| Formula | Symmetry | System | Theory | Remark | Result |
|---|---|---|---|---|---|
| triclinic RbBa2MnCl8 | P-1 | - | r2SCAN+U+rVV10 | - | energy above hull 70 meV/atom; density 3.29 g/cm³ |
| SrLaZn2 | P4/mmm | - | r2SCAN | - | field gradient Vzz (Sr) -1.20 ×10²¹ V/m²; field gradient's asymmetry (Sr) 0.00; quadrupole coupling size (Sr) 8.87 MHz; highest NQR line (Sr) 1.48 MHz; field gradient Vzz (La) 5.09 ×10²¹ V/m²; field gradient's asymmetry (La) 0.00 |
| Mn2Au4Cu3 | C2/m | - | PBEsol | - | volume 14.5 Å³/atom |
| tetragonal Hf5Au2Zn | P4/nmm | - | r2SCAN | - | volume 19.7 Å³/atom |
| hexagonal CaMg3Ag2 | P6/mmm | - | r2SCAN | - | permittivity at 633 nm (ε1) -14; permittivity at 633 nm (ε2) 9.2 |
| orthorhombic VNi2Pt5 | Pbam | - | r2SCAN | - | states at the Fermi level 0.97 per eV per atom |
| Hf3NbRu3Co | Amm2 | - | PBEsol | - | density of states within about 0.2 eV of the Fermi level 0.624 states/eV per atom; spin polarisation near the Fermi level 8.32 %; largest spin moment on one atom 1.105 μB |
| monoclinic Sc8Te7S5 | C2 | - | r2SCAN | - | density 4.437 g/cm³; mean distance to the nearest neighbour 2.668 Å; lattice constant a 10.84 Å; lattice constant b 8.149 Å; lattice constant c 13.11 Å; β of the conventional cell 114.1 ° |
| orthorhombic Mg2Ag5Au | Pbam | - | r2SCAN | - | unscreened plasma energy of free electrons 7.72 eV; least unscreened plasma energy over polarisations 7.61 eV; lowest plasmon 7.28 eV; plasmonic quality −ε1/ε2 at 633 nm 4.7; sunlight absorbed by an opaque piece 14 %; daylight through a 10 nm film 48 % |
| Y5Co2Cu | I4/mcm | - | r2SCAN | - | field gradient Vzz (Co) -2.52 ×10²¹ V/m²; field gradient's asymmetry (Co) 0.73; quadrupole coupling size (Co) 25.6 MHz; highest NQR line (Co) 5.17 MHz; field gradient Vzz (Cu) 1.03 ×10²¹ V/m²; field gradient's asymmetry (Cu) 0.19 |
| CuAlCl4 | P-42c | self-trapped electron | r2SCAN | - | trapping energy 0.64 eV; level below conduction band 2.43 eV; distortion energy 1.79 eV |
| triclinic Na4Ni5O10(2-21) surface | P-1 | on: anion | r2SCAN+U | - | adsorption energy of CH3 on an anion -0.11 eV |
| orthorhombic Cr2FeAl | Immm | - | SevenNet-0 (machine-learned potential) | - | formation energy -0.20 eV/atom |
| Cs3Na2I3Br2 | I4/mmm | - | r2SCAN+rVV10 | - | hole mass (in the ab plane) 1.7 m_e |
| rhombohedral TlSmSe2 | R-3m | - | r2SCAN+rVV10 | - | volume 29.6 Å³/atom |
| CaIn6Ga | P4/mmm | - | r2SCAN | - | states at the Fermi level 0.40 per eV per atom |
| Mg2CdZnTe4 | Cm | -1.5% uniaxial strain along [001] | r2SCAN | - | volume 32.6 Å³/atom |
| tetragonal Ca2MgGe2 | P4/mbm | - | r2SCAN | - | formation energy -0.61 eV/atom |
| GaV3O8 | Cm | - | r2SCAN+U | - | volume 11.4 Å³/atom |
| Ge8Se7S | P-1 | interstitial Se | HSE06 | further charges may be stable | transition level above valence band (0/-2) 0.95 eV; transition level below conduction band (0/-2) 0.48 eV |
| rhombohedral FrRb2Ag3As2 | R-3m | - | PBEsol | - | lowest optical phonon at the zone centre (negative if imaginary) 41.64 cm⁻¹ |
| Sr2Ag6In | P-3m1 | neutral Sr vacancy, Sr-rich | PBEsol | - | formation energy 2.58 eV |
| monoclinic Ca3Au4In7 | C2/m | - | r2SCAN | - | elastic constant (C44) 34.3 GPa; elastic constant (C55) 20.0 GPa; elastic constant (C66) 22.8 GPa; elastic constant (C15) 4.3 GPa; elastic constant (C25) -7.5 GPa; elastic constant (C35) -1.3 GPa |
| tetragonal KLaHf2O6 | P4/mmm | at the lattice parameters of KLaTi2O6 | r2SCAN | - | elastic constant C33 663.1 GPa; elastic constant C44 70.95 GPa; Poisson's ratio (Hill average) 0.334; longitudinal speed of sound in a polycrystal 7.351 km/s; transverse speed of sound in a polycrystal 3.670 km/s; elastic Debye temperature 536.0 K |